compound, symmetry, system, method, result
orthorhombic Sc2Nb3Ge4, Pnma, "(010)-oriented surface, Ge termination above Sc", r2SCAN, "Ge surface-atom displacement along the outward normal, referenced to the slab center -0.04 Å"
tetragonal Sr2BiF2, I4/mmm, -, r2SCAN, shear elastic modulus 23.0 GPa; Young's modulus 59.3 GPa; Poisson's ratio 0.29; volumetric mass density 5.89 g cm⁻³; bulk modulus 46.4 GPa; universal anisotropy index (5G_V/GR + KV/KR − 6) 0.18
orthorhombic MgNiSn2, Cmmm, -, r2SCAN, plasma frequency 4.90 eV; root-mean-square Fermi velocity 7.89 ×10⁵ m/s; λ × ρ0 16.9 ×10⁻¹⁶ Ω m²; smallest intraband plasma frequency 3.70 eV; highest plasma frequency ωp in any direction 5.53 eV; ρ × λ (best axis) 12.7 ×10⁻¹⁶ Ω m²
rhombohedral Mg2ScNbO6, R3, -, r2SCAN, distance to the convex hull 21 meV per atom; atomization energy per atom 6.29 eV atom⁻¹; volumetric mass density 4.28 g cm⁻³